DFT results

CeCu2Li2S4 [C2/m] by r2SCAN shifted to the HSE06 gap → principal refractive index at 589 nm (26° from a) 2.77, nb(589 nm) 3.00, refractive index (589 nm, 57° from c) 3.84
GdK2O8RbV2 [P-3m1] by r2SCAN shifted to the HSE06 gap → n⊥c (λ = 589 nm) 1.85, refractive index nc at 589 nm 1.92
B2NiO6V [P-1] by r2SCAN+U shifted to the HSE06 gap → refractive index (589 nm, 47° from c) 2.14, refractive index at 589 nm in a direction 28° from the b axis 2.21, principal refractive index at 589 nm (18° from a) 2.25
Au3Cs2F12Na [R-3] by r2SCAN shifted to the HSE06 gap → n⊥c (λ = 589 nm) 1.58, refractive index nc at 589 nm 1.67
Ca2Al2O5 [Ima2] by r2SCAN shifted to the HSE06 gap → na(589 nm) 1.78, nb(589 nm) 1.77, refractive index nc at 589 nm 1.76
Fr4P4Rb [Cm] by r2SCAN+rVV10 shifted to the HSE06 gap → refractive index (589 nm, 3° from c) 2.51, nb(589 nm) 2.64, refractive index at 589 nm for light polarized almost perpendicular to the bc plane 2.77
PbC12N4H10Cl2 [P-1] by r2SCAN+rVV10 shifted to the HSE06 gap → principal refractive index at 589 nm (37° from a) 1.67, refractive index at 589 nm in a direction 36° from the b axis 1.94, refractive index (589 nm, 35° from c) 2.34
Rb2Pb2Te2Se [C2/m] by r2SCAN+rVV10 shifted to the HSE06 gap → refractive index (589 nm, 15° from c) 2.77, nb(589 nm) 3.56, principal refractive index at 589 nm (45° from a) 3.72
MgPd3 [Pmmn] by r²SCAN (remark: doubtful) → RI at 589 nm 2.632
β-GaSe by r2SCAN+rVV10 shifted to the HSE06 gap → n⊥c (λ = 589 nm) 2.88, refractive index nc at 589 nm 2.92 [expt.: GaSe (phase not stated): refractive index 2.83 (single crystal, at 5300 nm, in the basal plane, 293 K), refractive index 2.47 (along c, THz range)]
A-Gd2O3 by r2SCAN shifted to the HSE06 gap → n⊥c (λ = 589 nm) 2.08, refractive index nc at 589 nm 2.04 [expt.: Gd2O3 (Ia-3): refractive index 1.96, refractive index 1.96 (single crystal, median index)]
As2Be2Sr [P-3m1] by r2SCAN shifted to the HSE06 gap → n⊥c (λ = 589 nm) 3.36, refractive index nc at 589 nm 3.90
Cl5K2LiMn [Cmc21] by r2SCAN+U+rVV10 shifted to the HSE06 gap → na(589 nm) 1.68, nb(589 nm) 1.68, refractive index nc at 589 nm 1.69
C18H14OS2 [P-1] by r2SCAN+rVV10 shifted to the HSE06 gap → refractive index (589 nm, 39° from c) 1.72, refractive index at 589 nm in a direction 50° from the b axis 2.06, principal refractive index at 589 nm (22° from a) 2.29
Cl2CoO8 [R-3] by r2SCAN+rVV10 shifted to the HSE06 gap → n⊥c (λ = 589 nm) 1.64, refractive index nc at 589 nm 1.65 [expt.: refractive index 1.5 (at 589 nm)]
Cs2GeO12W3 [C2] by r2SCAN shifted to the HSE06 gap → nb(589 nm) 2.10, refractive index (589 nm, 50° from c) 2.15, principal refractive index at 589 nm (17° from a) 2.19
In(SeO3)F [P-1] by r2SCAN shifted to the HSE06 gap → principal refractive index at 589 nm (31° from a) 1.72, refractive index (589 nm, 20° from c) 1.87, refractive index at 589 nm in a direction 30° from the b axis 1.88
CrLiO4Pb [Imma] by r2SCAN+U shifted to the HSE06 gap → na(589 nm) 2.24, nb(589 nm) 2.26, refractive index nc at 589 nm 2.37
CaPaRb2S4 [P2/m] by r2SCAN+rVV10 shifted to the HSE06 gap → refractive index (589 nm, 35° from c) 2.08, nb(589 nm) 2.17, principal refractive index at 589 nm (17° from a) 2.22
BaO16Ti8 [I-4] by r2SCAN+U shifted to the HSE06 gap → n⊥c (λ = 589 nm) 2.07, refractive index nc at 589 nm 1.90
Cl8InLiPu2 [P2/m] by r2SCAN+rVV10 shifted to the HSE06 gap → principal refractive index at 589 nm (29° from a) 1.85, refractive index (589 nm, 34° from c) 1.90, nb(589 nm) 1.91
K3O6Pm2Pr [C2/m] by r2SCAN shifted to the HSE06 gap → RI (λ = 589 nm, ⊥ ab plane) 1.80, na(589 nm) 1.90, nb(589 nm) 1.90
FNO2 [P21/c] by r2SCAN+rVV10 shifted to the HSE06 gap → refractive index (589 nm, 49° from c) 1.44, nb(589 nm) 1.63, principal refractive index at 589 nm (35° from a) 1.68
Ba5O21Si8 [C2/c] by r2SCAN shifted to the HSE06 gap → nb(589 nm) 1.62, principal refractive index at 589 nm (3° from a) 1.62, n (λ = 589 nm, E nearly ⊥ ab) 1.64
Ba2BiCsO5 [Immm] by r2SCAN shifted to the HSE06 gap → na(589 nm) 2.04, nb(589 nm) 2.05, refractive index nc at 589 nm 2.11
DyAg(C2O4)(SO4)·H2O [C2/m] by r2SCAN+rVV10 shifted to the HSE06 gap → nb(589 nm) 1.66, refractive index (589 nm, 18° from c) 1.66, principal refractive index at 589 nm (44° from a) 1.80
NiPtSn2Zr2 [Pm] by r2SCAN shifted to the HSE06 gap → n (λ = 589 nm, E nearly ⊥ ab) 5.02, principal refractive index at 589 nm (5° from a) 5.11, nb(589 nm) 5.15
Ce2HLiO3 [Immm] by r2SCAN shifted to the HSE06 gap → na(589 nm) 2.58, nb(589 nm) 2.69, refractive index nc at 589 nm 2.68
O11P2Re2 [Pnma] by r2SCAN shifted to the HSE06 gap → na(589 nm) 4.35, nb(589 nm) 2.08, refractive index nc at 589 nm 3.79
Au2F8Sr [I422] by r2SCAN shifted to the HSE06 gap → n⊥c (λ = 589 nm) 1.59, refractive index nc at 589 nm 1.69
RbCaLaCl6 [P-31c] by r2SCAN+rVV10 shifted to the HSE06 gap → n⊥c (λ = 589 nm) 1.63, refractive index nc at 589 nm 1.61
Au6Cs3KS5 [P31m] by r2SCAN+rVV10 shifted to the HSE06 gap → n⊥c (λ = 589 nm) 2.38, refractive index nc at 589 nm 2.15